Simulation summary

PdPtB (#43) was studied in DFT (r2SCAN), where its states at Fermi level with spin-orbit coupling equals 0.28 per eV per atom. BaLaMn2Se5 (#123) was studied in r2SCAN+rVV10, where its daylight through a 10 nm film equals 62 %, its width of hyperbolic range equals 0.63 eV and its mean interband ε2 from 800 to 2500 nm equals 0.70. Within DFT (r2SCAN), AgAuAl (#107) is found to have a plasma frequency of 7.49 eV, a rms Fermi velocity of 12.2 ×10⁵ m/s, a resistivity times mean free path of 11.0 ×10⁻¹⁶ Ω m², a lowest plasma frequency of 6.09 eV, a highest plasma frequency of 8.11 eV and a resistivity times mean free path along best axis of 9.58 ×10⁻¹⁶ Ω m². RbLiZn2O3 (P42/mnm) was studied in DFT (r2SCAN), where its bulk modulus equals 82 GPa. Within hybrid DFT (HSE06), MnPaTiO6 (#15) is found to have a calculated least direct gap of 2.57 eV and a calculated band gap with spin-orbit coupling of 2.47 eV. LaCo12B6 (#166) was studied in DFT (r2SCAN), where its states at the Fermi level per eV per atom of its element (La 5d) equals 0.29, its states at the Fermi level per eV per atom of its element (La 4f) equals 0.076, its states at the Fermi level per eV per atom of its element (Co 3d) equals 0.66 and its states at the Fermi level per eV per atom of its element (B 2p) equals 0.17. Sc8SiTe4Se3 (#166) was studied in DFT (r2SCAN), where its states at the Fermi level per eV per atom of its element (Sc 3d) equals 0.90, its states at the Fermi level per eV per atom of its element (Si 3p) equals 0.057, its states at the Fermi level per eV per atom of its element (Te 5s) equals 0.004, its states at the Fermi level per eV per atom of its element (Te 5p) equals 0.075 and its states at the Fermi level per eV per atom of its element (Se 4p) equals 0.037. Within DFT (r2SCAN), ordered Ba0.5Sr0.5InSn (#194) is found to have a resistivity times mean free path along worst axis of 71.6 ×10⁻¹⁶ Ω m².